DFT results

| Formula | Space group | System | Method | Remark | Result |
|---|---|---|---|---|---|
| Y2PdGa6 | P-3m1 | - | r2SCAN meta-GGA | - | atomic volume 18.4 Å³/atom |
| CuC3N7H4 | P-1, triclinic | - | r²SCAN+rVV10 | - | me* (5° from [110]) 4.6 m0; me* (18° from [1−10]) 13 m0 |
| Nb3B3C | Cmcm, orthorhombic | - | r2SCAN meta-GGA | - | partial DOS of Nb 4d states at EF per eV and Nb atom 0.41; partial DOS of B 2p states at EF per eV and B atom 0.043; partial DOS of C 2p states at EF per eV and C atom 0.12 |
| Rb2TeSeS4 | P1, triclinic | uniaxial strain ∥ [001]: +2.4% | DFT (PBEsol) | doubtful | harmonic mean of the directional hole effective masses 1.068 m0 |